Cu9CaGe4 (I4/mcm, No. 140)
functional: DFT (r2SCAN)
hyperbolic bandwidth: 0.00 eV
average interband dielectric loss factor ε″ over the 800–2500 nm band: 45

GaZnCa (P6_3/mmc, No. 194)
functional: DFT (r2SCAN)
hyperbolic bandwidth: 0.00 eV
average interband dielectric loss factor ε″ over the 800–2500 nm band: 16

Ni9LaGe2 (I4_1/amd, No. 141)
functional: DFT (r2SCAN)
hyperbolic bandwidth: 0.00 eV
average interband dielectric loss factor ε″ over the 800–2500 nm band: 59

PtPd5Sc4 (C2/m, No. 12)
functional: DFT (r2SCAN)
hyperbolic bandwidth: 0.00 eV
average interband dielectric loss factor ε″ over the 800–2500 nm band: 35

In4RhY (Cmcm, No. 63)
functional: DFT (r2SCAN)
hyperbolic bandwidth: 0.00 eV
average interband dielectric loss factor ε″ over the 800–2500 nm band: 36

Zn4Au3AgCa2 (P-4m2, No. 115)
functional: DFT (r2SCAN)
hyperbolic bandwidth: 0.00 eV
average interband dielectric loss factor ε″ over the 800–2500 nm band: 49

CuPdNiLa2 (P2_1/m, No. 11)
functional: DFT (r2SCAN)
hyperbolic bandwidth: 0.00 eV
average interband dielectric loss factor ε″ over the 800–2500 nm band: 39

Cd3Tb (Cmcm, No. 63)
functional: DFT (r2SCAN)
hyperbolic bandwidth: 0.00 eV
average interband dielectric loss factor ε″ over the 800–2500 nm band: 37

Ir5HfY4 (P4/mmm, No. 123)
functional: DFT (r2SCAN)
hyperbolic bandwidth: 0.00 eV
average interband dielectric loss factor ε″ over the 800–2500 nm band: 45

ordered Mg0.5Zn0.5Ga2 (Pmmm, No. 47)
functional: DFT (r2SCAN)
hyperbolic bandwidth: 0.00 eV
average interband dielectric loss factor ε″ over the 800–2500 nm band: 68

TaNb2V (P4/mmm)
functional: DFT (r2SCAN)
hyperbolic bandwidth: 0.00 eV
average interband dielectric loss factor ε″ over the 800–2500 nm band: 58

AlAu6Mg8 (R-3, No. 148)
functional: DFT (r2SCAN)
hyperbolic bandwidth: 0.00 eV
average interband dielectric loss factor ε″ over the 800–2500 nm band: 27

Zr4AsN3 (P6_3/mmc, No. 194)
functional: DFT (r2SCAN)
hyperbolic bandwidth: 0.00 eV
average interband dielectric loss factor ε″ over the 800–2500 nm band: 58

Sn3Au2Ca2 (C2/m, No. 12)
functional: DFT (r2SCAN)
hyperbolic bandwidth: 0.00 eV
average interband dielectric loss factor ε″ over the 800–2500 nm band: 37

In5CuLa (P4/mmm, No. 123)
functional: DFT (r2SCAN)
hyperbolic bandwidth: 0.00 eV
average interband dielectric loss factor ε″ over the 800–2500 nm band: 50

MgY2 (Cmcm, No. 63)
functional: DFT (r2SCAN)
hyperbolic bandwidth: 0.00 eV
average interband dielectric loss factor ε″ over the 800–2500 nm band: 30

ZnCu2Ti (P4/mmm, No. 123)
functional: DFT (r2SCAN)
hyperbolic bandwidth: 0.00 eV
average interband dielectric loss factor ε″ over the 800–2500 nm band: 27

SrPtGa2 (Cmcm)
functional: DFT (r2SCAN)
hyperbolic bandwidth: 0.00 eV
average interband dielectric loss factor ε″ over the 800–2500 nm band: 30

Al9NiMg (P6_3/mmc, No. 194)
functional: DFT (r2SCAN)
hyperbolic bandwidth: 0.00 eV
average interband dielectric loss factor ε″ over the 800–2500 nm band: 77

ZnMg2Sc (Cmcm, No. 63)
functional: DFT (r2SCAN)
hyperbolic bandwidth: 0.00 eV
average interband dielectric loss factor ε″ over the 800–2500 nm band: 34

Fe2Ge (I4/mmm)
functional: DFT (r2SCAN)
hyperbolic bandwidth: 0.00 eV
average interband dielectric loss factor ε″ over the 800–2500 nm band: 30

Rh5Sc4Ca (P4/mmm, No. 123)
functional: DFT (r2SCAN)
hyperbolic bandwidth: 0.00 eV
average interband dielectric loss factor ε″ over the 800–2500 nm band: 39

GaAu3Sr2 (Fmmm, No. 69)
functional: DFT (r2SCAN)
hyperbolic bandwidth: 0.00 eV
average interband dielectric loss factor ε″ over the 800–2500 nm band: 22

AuRh2Sc2 (P4/mbm, No. 127)
functional: DFT (r2SCAN)
hyperbolic bandwidth: 0.00 eV
average interband dielectric loss factor ε″ over the 800–2500 nm band: 40